PBEsol run on Al3B3N3SbP2 (space group #157), +0.75% biaxial strain in the (0001) plane finished: onset of the high-absorption region (α ≥ 10/μm) = 2.431 eV, R(589 nm) = 30.02 %, index of refraction at 589 nm = 3.420, absorption index k at 589 nm = 0.108, index of refraction at 193 nm = 2.762, absorption index k at 193 nm = 2.018
r²SCAN with spin–orbit coupling run on Al2Rh2Co2MnTi (space group #115) finished: Ti orbital moment for magnetization along the c axis = -0.006 μB, Rh orbital moment for magnetization along the c axis = -0.004 μB, orbital contribution to the Ti magnetic moment with spins oriented along the a axis = -0.008 μB
r²SCAN+rVV10 run on K2PbInBr5 (space group Cmc21) finished: theoretical energy gap = 2.50 eV
PBEsol run on NiHfSi4 (space group #12) finished: average volume per atom = 15.2 A^3/atom
r²SCAN run on Ga6Cr2Zr3 (space group #59) finished: maximum local magnetic moment = 3.09 μB, saturation magnetic polarisation J_s = 0.00 T, absolute spin polarisation at the Fermi level = 0.00 %, energy of the lowest non-ferromagnetic order relative to the ferromagnetic state = -238 meV per magnetic atom
r²SCAN run on Ga10NiNd3 (space group #47) finished: Ga 4p electron count per atom (filled states) = 2.2, centroid of the occupied Ga 4p PDOS (E_F = 0) = -3.34 eV
r²SCAN run on TaNb14In (space group P4/mmm) finished: shear elastic modulus = 39.3 GPa, tensile modulus = 109 GPa, lateral contraction ratio ν = 0.39, density ρ = 9.08 g/cm3, bulk modulus −V(∂P/∂V) = 170 GPa, universal anisotropy index A^U = 0.53
PBEsol+DMFT run on NbZrSi2 (space group #187), at 5 GPa finished: largest screened d-shell local moment in the paramagnetic phase = 0.118 μB, maximum short-time (τ = 0) d-shell moment = 1.732 μB, mass enhancement factor = 1.066
r²SCAN run on TiAl2Ca3Si3O13F2 (space group #2) finished: average Bader volume per Ca atom = 11.6 Å^3, average Bader volume per Al atom = 3.1 Å^3, average Bader volume per Ti atom = 6.7 Å^3, average Bader volume per Si atom = 2.8 Å^3, average Bader volume per O atom = 14.3 Å^3, average Bader volume per F atom = 11.2 Å^3
r²SCAN run on Mn5B3 (space group #140) finished: net magnetization = 1.08 Bohr magnetons per atom
DD-RSH-CAM run on PbKCsF6 (space group #156), -3% biaxial strain in the (0001) plane finished: theoretical direct band gap = 9.141 eV
HSE06 run on MgZn2Ti3O8 (space group C2/m) finished: theoretical direct band gap = 1.76 eV
r²SCAN run on K3MoO7P (space group #12) finished: specific heat at constant volume at 298 K = 0.627 J/g·K
HSE06 run on Ca2Ag4ZnAl3 (space group P-4m2), neutral O interstitial, 30-atom cell, from the pure elements (remark: doubtful: it includes the strain energy of another functional's geometry) finished: formation enthalpy = -3.49 eV
PET-OMAD-S (machine-learned potential) run on RuCr4 (space group #87), +1% biaxial strain in the (001) plane finished: lowest q = 0 optical phonon frequency ν_opt (minus sign if imaginary) = 152.5 cm-1
TASK run on vanadium disulfide (space group #205), spins parallel finished: theoretical energy gap = 0.77 eV
PBEsol run on HgMgTe2 (space group #31), +1.5% uniaxial strain along [010], other dimensions held finished: m_h* (harmonic average over directions) = 0.172 mₑ, elastic strain energy = 1.218 meV atom⁻¹, uniaxial tensile stress (negative in compression) = 0.848 GPa
PBEsol run on MgSrK2P2 (space group #115) finished: lowest q = 0 optical phonon frequency ν_opt (minus sign if imaginary) = 61.77 cm-1, one-third of the trace of the high-frequency dielectric tensor = 6.197, zero-frequency electronic refractive index (directional average) = 2.489
r²SCAN shifted to the HSE06 gap run on Ag2NaF3 (space group #59) finished: refractive index at 589 nm for light polarized along a = 1.80, refractive index at 589 nm for light polarized along b = 1.79, n_c(589 nm) = 1.82
HSE06 run on MgZn5S6 (space group C222), -1% uniaxial strain along [001] finished: theoretical energy gap = 3.52 eV
r²SCAN run on SnKCs2F8 (space group #10) finished: magnitude of C_Q(K) = 4.53 MHz, highest-frequency K NQR line = 2.53 MHz, V_zz(Sn) = 6.24 ×10²¹ V/m², quadrupole asymmetry parameter for tin = 0.64
PBEsol run on ScNaSe2 (space group #194) finished: elastic constant C33 = 78.90 GPa, elastic constant C44 = 16.81 GPa, polycrystalline Poisson's ratio ν (Hill average) = 0.273, polycrystalline longitudinal elastic wave velocity v_l = 4.399 km s⁻¹, transverse wave speed c_T in a polycrystalline solid = 2.460 km s⁻¹, Debye temperature from elastic constants = 287.8 K
r²SCAN+rVV10 run on VW2Se4Te2 (space group #156) finished: lattice constant a = 3.380 angstrom, c-axis lattice parameter = 20.79 angstrom, density ρ = 7.990 g/cm3, average nearest-neighbour interatomic distance = 2.584 angstrom
r²SCAN+U run on Fr2Li2CoO4 (space group P-1) finished: electron DOS mass m_de = 18 mₑ, N_c at 300 K = 2e+21 cm⁻³, ΔE to next CB (same spin) = 0.04 eV, hole effective mass = 12 mₑ, valence-band density-of-states effective mass = 12 mₑ, valence-band effective DOS at 300 K = 9.8e+20 cm⁻³
r²SCAN+SOC run on kesterite-type CZTSe finished: ΔH_f = -0.47 eV/atom [expt.: formation enthalpy = -391.91 kJ/mol (298 K, calorimetry from elements)]
r²SCAN run on magnesium hexafluorogermanate (space group #148) finished: ΔH_f = -3.14 eV/atom
r²SCAN run on PdNi8Fe2 (space group #12) finished: V_zz(Fe) = -0.15 ×10²¹ V/m², quadrupole asymmetry parameter for iron = 0.02, V_zz(Pd) = -0.72 ×10²¹ V/m², quadrupole asymmetry parameter for palladium = 0.21, magnitude of C_Q(Pd) = 11.4 MHz, highest-frequency Pd NQR line = 3.40 MHz
r²SCAN run on Zn4Se3S (space group #215) finished: powder d_eff = 15.8 pm/V, largest second-harmonic generation d coefficient for all-parallel polarisations = 21.6 pm/V, n = 2.481, Miller's delta = 0.116 pm/V
r²SCAN+D3(BJ) run on Sn6SiO8 (space group #119), point defect Zn_{Sn}, 1 in 12 finished: theoretical largest energy gap near the Fermi level = 1.422 eV, theoretical HOMO-LUMO energy gap ΔE_HL = 1.422 eV
r²SCAN run on Pt4Si (space group #65) finished: theoretical energy gap = 0.00 eV
r²SCAN with HSE06 band edges run on Sb3Ir electrode on amorphous Al2O3 (remark: a learned potential made the glass; doubtful) finished: barrier height Φ_Bp = 3.638 eV
r²SCAN run on Pt12CrV3 (space group #123) finished: average Bader volume per V atom = 9.1 Å^3, average Bader volume per Cr atom = 9.7 Å^3, average Bader volume per Pt atom = 16.6 Å^3